{"compound": "Ba4SO3", "space_group": "Cmce", "method": "r2SCAN meta-GGA", "conventional cell volume [Å³]": 764.3, "number of atoms in the cell": 32, "volume per atom [Å³]": 23.88}
{"compound": "AlB2", "space_group": "P6/mmm", "method": "DFT-LDA", "conventional cell volume (3 atoms) [Å³]": 24.73}
{"compound": "Si₃As₄", "space_group": "I4̄3d", "method": "PET-OMAD-S (machine-learned potential)", "conventional cell volume [Å³]": 567.9, "number of formula units Z": 4}
{"compound": "GaAl₂BP₄", "space_group": "Amm2", "method": "MS0", "conventional cell volume (Z = 2) [Å³]": 290.4}
{"compound": "Au₂In₂SeS₃", "space_group": "Cm", "method": "DFT (PBEsol)", "conventional cell volume [Å³]": 414.1, "number of formula units Z": 2, "volume per atom [Å³]": 25.88}
{"compound": "CdHg₄Se₂Te₃", "space_group": "C2/m", "method": "DFT (PBEsol)", "conventional cell volume [Å³]": 510.2, "number of formula units Z": 2}
{"compound": "MnFePdNi", "space_group": "P3m1", "method": "r2SCAN meta-GGA", "remark": "doubtful", "conventional cell volume [Å³]": 52.45, "number of formula units Z": 1, "volume per atom [Å³]": 13.11}
{"compound": "CsK(BF₄)₂", "space_group": "R3̄m", "method": "r2SCAN meta-GGA", "conventional cell volume (hexagonal axes) [Å³]": 559.4, "number of atoms in the cell": 36}
{"compound": "ScP", "space_group": "P6̄m2", "method": "PET-OMAD-S (machine-learned potential)", "conventional cell volume [Å³]": 38.11, "number of formula units Z": 1, "volume per atom [Å³]": 19.05}
{"compound": "CuHg₂GaSe₄", "space_group": "I4̄2m", "method": "HISS+SOC", "conventional cell volume [Å³]": 399.8, "number of formula units Z": 2}
{"compound": "W₃Te₂Se₄", "space_group": "Cmcm", "method": "r²SCAN+rVV10", "conventional cell volume (Z = 4) [Å³]": 809.3, "volume per atom [Å³]": 22.48}
{"compound": "magnesiochromite (MgCr₂O₄)", "method": "MACE-MPA-0 (machine-learned potential)", "remark": "not the ground state", "conventional cell volume [Å³]": 607.8, "number of formula units Z": 8, "volume per atom [Å³]": 10.85}
{"compound": "Cd₂Si₃Se₄S₄", "space_group": "P4̄", "method": "r2SCAN meta-GGA", "conventional cell volume [Å³]": 326.2, "number of atoms in the cell": 13}
{"compound": "W₃Mo", "space_group": "Pm3̄n", "method": "r2SCAN meta-GGA", "conventional cell volume [Å³]": 128.6, "number of formula units Z": 2, "volume per atom [Å³]": 16.07}
{"compound": "Sr₂BeP₂", "space_group": "Cmc2₁", "method": "rMS-RPBEl", "conventional cell volume [Å³]": 510.7, "number of formula units Z": 4}
{"compound": "Ta₃Mo₂C₅", "space_group": "Immm", "method": "DFT (PBEsol)", "conventional cell volume [Å³]": 213.2, "number of formula units Z": 2}
{"compound": "NaInO₂", "space_group": "R3̄m", "method": "r²SCAN+D4", "conventional cell volume (hexagonal axes, 12 atoms) [Å³]": 147.1}
{"compound": "TiMoSn", "space_group": "I4/mmm", "method": "SevenNet-0 (machine-learned potential)", "conventional cell volume (12 atoms) [Å³]": 239.3}
{"compound": "Sr₄GeTe₅", "space_group": "I4/mmm", "method": "PET-OMat-S (machine-learned potential)", "conventional cell volume (20 atoms) [Å³]": 723.8, "volume per atom [Å³]": 36.19}
{"compound": "SrSeO₄", "space_group": "P2₁/c", "method": "rVV10", "conventional cell volume (24 atoms) [Å³]": 357.6}
{"compound": "Yb₂CdPb", "space_group": "Fm3̄m", "method": "r2SCAN meta-GGA", "conventional cell volume [Å³]": 436.8, "number of formula units Z": 4, "volume per atom [Å³]": 27.30}
{"compound": "K₂NiF₆", "space_group": "Fm3̄m", "method": "r²SCAN+U", "conventional cell volume (36 atoms) [Å³]": 519.8}
{"compound": "Ag₂HgGeS₄", "space_group": "I4̄2m", "method": "DFT-LDA", "conventional cell volume (Z = 2) [Å³]": 348.6}
{"compound": "Rb₂CaSe₂O₈", "space_group": "R3̄m", "method": "DFT (PBEsol)", "conventional cell volume (hexagonal axes) [Å³]": 605.3, "number of atoms in the cell": 39, "volume per atom [Å³]": 15.52}
{"compound": "TaRuSb", "space_group": "F-43m", "method": "DFT (PBEsol)", "conventional cell volume [Å³]": 229.6, "number of formula units Z": 4}
{"compound": "U₂N₃", "space_group": "P3̄m1", "method": "r2SCAN meta-GGA", "conventional cell volume (5 atoms) [Å³]": 68.61}
{"compound": "PdIn₃₁Sn₁₆Se₁₆", "space_group": "P2", "method": "r²SCAN+rVV10", "conventional cell volume (Z = 1) [Å³]": 2055}
{"compound": "PtCu5", "space_group": "P2/m", "method": "r2SCAN meta-GGA", "conventional cell volume (6 atoms) [Å³]": 72.94}
{"compound": "Pt₂In₂Sn", "space_group": "P6₃/mmc", "method": "r2SCAN meta-GGA", "conventional cell volume (10 atoms) [Å³]": 212.7}
{"compound": "Au₃In₂Sn", "space_group": "C2/m", "method": "DFT (PBEsol)", "conventional cell volume [Å³]": 250.5, "number of atoms in the cell": 12}
{"compound": "CdIn7", "space_group": "Fm-3m", "method": "GAM", "conventional cell volume [Å³]": 865.1, "number of atoms in the cell": 32}
{"compound": "ScZr₃", "space_group": "P4/mmm", "method": "HSE12", "conventional cell volume (4 atoms) [Å³]": 95.66}